1. TlAc2CaN (space group P4/mmm): r2SCAN+rVV10 λ_dip (reflectance) 520 nm, minimum reflectance of the dip 43 %
2. B4C (space group Cm): r²SCAN (remark: signs depend on the cell's orientation) Pockels coefficient r11 0.21 pm/V, Pockels coefficient r42 0.16 pm/V, Pockels coefficient r23 0.13 pm/V, Pockels coefficient r13 -0.08 pm/V, Pockels coefficient r33 0.08 pm/V, Pockels coefficient r62 -0.07 pm/V